HfNbAs$_{2}$Te$_{2}$ (space group Imm2) | DFT-r2SCAN | electrons per atom (filled shells, As 4p) 3.5 | band centre from the Fermi level (filled shells, As 4p) -3.67 eV | electrons per atom (filled shells, Te 5s) 1.7 | band centre from the Fermi level (filled shells, Te 5s) -11.99 eV | electrons per atom (filled shells, Te 5p) 4.2 | band centre from the Fermi level (filled shells, Te 5p) -3.65 eV